DFT results

We ran r²SCAN on AlTa3(PO4)6 (R3) (at 300 K) and found that its isochoric heat capacity per unit volume is 1.91 MJ/(m³ K).
We ran r²SCAN on tetragonal YC2 (I4/mmm, tetragonal) (for T = 300 K) and found that its isochoric heat capacity per unit volume is 2.22 MJ/(m³ K).
When FeS2O6 (P-1) (at 300 K) is calculated with r²SCAN+U, the isochoric heat capacity per unit volume is 1.93 MJ/(m³ K).
When LaP5O14 (P2_1/c, monoclinic) (for T = 300 K) is calculated with r²SCAN, the isochoric heat capacity per unit volume is 1.94 MJ/(m³ K).